With GGA-PBE, we obtain for Mo3N4W in P-3m1, #164 a unit cell volume of 81.02 Å³, a number of formula units Z of 1 and a volume per atom of 10.13 Å³.

Calculations on Ag8Au2Bi3SbSn2 in Fmm2, #42 with r²SCAN yield a unit cell volume (Z = 4) of 1378 Å³ and a volume per atom of 21.53 Å³.

Calculations on Al2FeSi in P63/mmc, #194 with SevenNet-l3i5 (machine-learned potential) yield a unit cell volume of 108.4 Å³ and a number of atoms in the cell of 8.

Calculations on Mn3Cr(PO4)4 in P1 with r²SCAN+U yield a unit cell volume (24 atoms) of 269.0 Å³.

With HSE, we obtain for tungsten diboride in R-3m, #166 a unit cell volume (hexagonal axes, 18 atoms) of 163.0 Å³ and a volume per atom of 9.053 Å³.

Calculations on O8Th3U in R-3m, #166 with r²SCAN yield a unit cell volume (hexagonal axes) of 518.0 Å³ and a number of formula units Z of 3.

With MS2, we obtain for AsCsZn in P63/mmc, #194 a unit cell volume (Z = 2) of 182.7 Å³ and a volume per atom of 30.44 Å³.

With r²SCAN, we obtain for ilmenite sodium metaantimonate in R-3, #148 a unit cell volume (hexagonal axes, 30 atoms) of 387.2 Å³.

With CHGNet 0.3.0+D3(BJ) (machine-learned potential), we obtain for chromium difluoride in P21/c, #14 a unit cell volume of 78.00 Å³ and a number of atoms in the cell of 6.

Calculations on C9H10N2O in P-1, #2 with r²SCAN+rVV10 yield a unit cell volume of 372.7 Å³ and a number of atoms in the cell of 44.

With MACE-MPA-0 (machine-learned potential), we obtain for AgBO2 in Cc (remark: doubtful: it relaxed to a cell whose proportions differ from the given one's by over 8%) a unit cell volume of 265.7 Å³, a number of formula units Z of 4 and a volume per atom of 16.61 Å³.

With r²SCAN, we obtain for InScZr6 in Pmmn, #59 a unit cell volume (16 atoms) of 369.8 Å³.